Al2Se3 (Cc, no. 9), selenium-on-aluminum antisite defect (Se_Al), site 4a: 0 0.07 0 by r2SCAN with HSE06 band edges (remark: further charges may be stable) => spectral width of the emission at T = 300 K (h⁺ capture, initial q = -3) 0.33 eV
Al2BaSn3 (P6/mmm, no. 191), same cell size and shape as BaGa2Sn3 by r2SCAN+SOC (remark: doubtful) => near-Fermi-level density of states (DOS, window half-width ≈ 0.2 eV) 0.443 states/eV per atom
Al11O15N (P1) by DFT (r2SCAN) => Kurtz–Perry effective second-harmonic generation coefficient d_KP 0.14 pm/V, largest nonlinear optical coefficient d with fundamental and second harmonic polarised in the same direction 0.23 pm/V, Miller's ratio 0.015 pm/V
PrAg2In (Fm-3m) by DFT (r2SCAN) => lightness (L*) 79, a* 0.00, b* (CIELAB color) 8, CIE 1976 a,b chroma 8
PdS5Ta2 (Cmcm, no. 63) by r2SCAN+rVV10 => average net Bader charge per Pd atom -0.05 e, average net Bader charge per Ta atom 2.09 e, average net Bader charge per S atom -0.83 e
AuFeO4 (I4_1md, no. 109), 600 K by r2SCAN+U => wavenumber below which vibrational modes carry 50% of the heat current 76 cm^-1, wavenumber below which vibrational modes carry 90% of the heat current 158 cm^-1
BiInS3 (P2_1/m, no. 11), cobalt atom occupying an indium lattice site (Co_In) by r2SCAN+rVV10 with HSE06 band edges => zero-phonon line for hole capture in charge state -2 1.81 eV, E_rel (h⁺ capture at q = -2) 0.21 eV, peak photon energy emitted if hole capture by the -2 charge state is radiative 1.60 eV, spectral width of the emission at T = 300 K (h⁺ capture, initial q = -2) 0.24 eV
LaPPt (P6_3/mmc, no. 194) by DFT (r2SCAN) => second-order elastic constant C11 215 GPa, second-order elastic constant C12 111 GPa, second-order elastic constant C13 79.3 GPa, second-order elastic constant C33 157 GPa, second-order elastic constant C44 45.1 GPa
Fe5Pt4Pd (C2/m), neutral Pt-on-Fe antisite (site 2 of 3), 30-atom cell, from the pure elements by DFT (r2SCAN) (remark: doubtful: it includes the strain energy of another functional's geometry) => defect formation energy 0.35 eV
BaI2O6 (C2/c, no. 15) by DFT (r2SCAN) => F_vib including zero-point energy at 50 K 59 meV per atom, F_vib including zero-point energy at 100 K 55 meV per atom, F_vib including zero-point energy at 200 K 40 meV per atom, F_vib including zero-point energy at 298 K 16 meV per atom, F_vib including zero-point energy at 600 K -94 meV per atom, F_vib including zero-point energy at 1000 K -295 meV per atom
θ-Al13Fe4 by DFT (r2SCAN) => mass density 3.98 g/cm^3, formation energy with respect to competing phases -10 meV per atom, cohesive energy E_c 4.07 eV per atom, N(E_F) 0.21 per eV per atom [lab value: density 3.8415 g/cm³ (monoclinic, single crystal, X-ray)]
As2Sr3 (Immm, no. 71), (010) face, 6.0 Å thick film by DFT-LDA => surface formation energy 0.55 J/m^2
AcCrO3 (Pm-3m) by r2SCAN+U => VB1–VB2 splitting in the spin channel of the VBM 0.00 eV
ZnMnF4 (Cc) by r2SCAN+U shifted to the HSE06 gap => index of refraction along b at a wavelength of 589 nm 1.54, refractive index n for 589 nm light polarised almost normal to the a–b plane 1.54, n(589 nm) at 8° from the a axis 1.55
C6Nb5Zr (C2/m, no. 12), (10-1) face by DFT (r2SCAN) => surface formation energy 1.60 J/m^2
B2CaO6Zr (R-3, no. 148) by DFT (r2SCAN) => shear elastic modulus 59 GPa, elastic modulus 152 GPa
ClI2Ir (C2/m, no. 12) by r2SCAN+rVV10 => Cl quadrupolar coupling constant C_Q (absolute value) 38.3 MHz, highest ν_NQR(Cl) 19.8 MHz
LaIr2Si4 (Pnma) by DFT (r2SCAN) => ⟨V_Bader⟩(La) 18.5 Å3, ⟨V_Bader⟩(Ir) 22.1 Å3, ⟨V_Bader⟩(Si) 13.3 Å3
ordered Hf0.5Zr0.5Pd2Ga (P-6m2, no. 187) by DFT (r2SCAN) => reflectance trough wavelength 650 nm, reflectivity at the dip wavelength 28 %
Ag3GaMg6 (P2_1/m, no. 11) by DFT (r2SCAN) => ⟨V_Bader⟩(Mg) 7.3 Å3, ⟨V_Bader⟩(Ag) 35.3 Å3, ⟨V_Bader⟩(Ga) 38.2 Å3
C14 Mg2Tb by DFT (r2SCAN) => volume-specific absorption cross-section σ_abs/V of a small sphere in H₂O (400–700 nm) 22 μm²/μm³, volume-specific absorption cross-section σ_abs/V of a small sphere in H₂O (700–1350 nm) 6.1 μm²/μm³
HfO4Si (I4_1/amd, no. 141), phosphorus–lanthanum complex (P_Si–La_Hf) by hybrid DFT (HSE06) => pairing energy for E_F at the VBM (positive = bound) -0.25 eV, pairing energy for E_F at midgap (positive = bound) 0.52 eV, pairing energy for neutral defects (positive = bound) 6.67 eV
Cu2PdTe (I4/mmm, no. 139) by DFT (r2SCAN) => B_0 30 GPa
Mo9NiSi6 (I-42m) by DFT (r2SCAN) => electric field gradient V_zz at Ni -3.98 ×10²¹ V/m², quadrupole asymmetry parameter for nickel 0.00, Ni quadrupolar coupling constant C_Q (absolute value) 15.6 MHz, highest ν_NQR(Ni) 7.79 MHz